r2SCAN+rVV10 predicts that monoclinic RuIrO5 in C2/m has a magnetic moment per formula unit of 0.00 μB.

r2SCAN+rVV10 predicts that KAcSiSe4 in P21 has a magnetic moment per formula unit of 0.00 μB.

DFT (r2SCAN) predicts that trigonal LiPd2Ga3 in P-3m1 has a magnetic moment per formula unit of 0.00 μB.

r2SCANh predicts that tetragonal Cu2ZnTiS4 in I-4 has a magnetic moment per formula unit of 0.00 μB.

r2SCAN+U predicts that tetragonal Sr2NiRhO6 in I4/m has a magnetic moment per formula unit of 0.00 μB.

DFT (r2SCAN) predicts that rhombohedral YZr4AlC4 in R3m has a magnetic moment per formula unit of 0.00 μB.

hybrid DFT (HSE06) gives YVO4 in I41/amd a magnetic moment per formula unit of 0.00 μB.

r2SCAN+rVV10 gives rhombohedral Na2TiCl6 in R-3 a magnetic moment per formula unit of 0.00 μB.

DFT (r2SCAN) predicts that cubic ZrW7 in Im-3m has a magnetic moment per formula unit of 0.00 μB.

r2SCAN+rVV10 gives tetragonal Zn2GeTe4 in I-4 a magnetic moment per formula unit of 0.00 μB.

DFT (r2SCAN) predicts that orthorhombic PtGeO4 in Cmmm has a magnetic moment per formula unit of 0.00 μB.

r2SCAN+U gives trigonal RbInUCl6 in P-31c a magnetic moment per formula unit of 2.00 μB.

DFT (LDA) gives HgMn3Se3Te in P3m1 (remark: not the ground state) a magnetic moment per formula unit of 14.89 μB.

r2SCAN+U predicts that BaCo2O4 in Cmc21 has a magnetic moment per formula unit of 0.00 μB.

DFT (r2SCAN) predicts that Zr2Co3Sb2 in P-4m2 has a magnetic moment per formula unit of 3.00 μB.

DFT (r2SCAN) gives cubic antiperovskite Na3HTe a magnetic moment per formula unit of 0.00 μB.

r2SCAN+U predicts that monoclinic Cs4KNiO4 in P21/c (remark: the magnetic order is undecided) has a magnetic moment per formula unit of 3.0 μB.

DFT-PBE predicts that SnSe2 in Fd-3m has a magnetic moment per formula unit of 0.00 μB.

r2SCAN+U gives monoclinic Mo2O5 in C2/c a magnetic moment per formula unit of 2.00 μB.

DFT (r2SCAN) gives Ti4Mn3Cu in Im-3m a magnetic moment per formula unit of 1.57 μB.

DFT (r2SCAN) gives Mn3Ni in Fm-3m a magnetic moment per formula unit of 4.67 μB.

hybrid DFT (HSE06) gives antifluorite K2O a magnetic moment per formula unit of 0.00 μB.

r2SCAN+rVV10 predicts that trigonal Cs2NaLuCl6 in P-3m1 has a magnetic moment per formula unit of 0.00 μB.

hybrid DFT (HSE06) gives trigonal Co4PdNi in P3m1 (remark: another spin order may be lower) a magnetic moment per formula unit of 9.14 μB.

DFT (r2SCAN) gives monoclinic K2(AsF6)F in C2/m a magnetic moment per formula unit of 0.00 μB.

DFT (r2SCAN) gives monoclinic Tl2Cr2VSe6 in C2/m a magnetic moment per formula unit of 7.16 μB.

DFT (r2SCAN) predicts that tetragonal GdRh4B4 in P42/nmc (remark: the magnetic order is undecided) has a magnetic moment per formula unit of 7.2 μB.

r2SCAN+rVV10 gives baddeleyite TiO2 a magnetic moment per formula unit of 0.00 μB.

DFT (r2SCAN) predicts that tetragonal La5Au in P4/mmm has a magnetic moment per formula unit of 0.00 μB.

DFT (r2SCAN) gives monoclinic PbNb5Se8 in C2/m (remark: the magnetic order is undecided) a magnetic moment per formula unit of 0.3 μB.

DFT (r2SCAN) predicts that Sc2Rh3Pb2 in P4/mmm has a magnetic moment per formula unit of 0.00 μB.

DFT (r2SCAN) gives Ba2Pd6Cd11 in R-3m a magnetic moment per formula unit of 0.00 μB.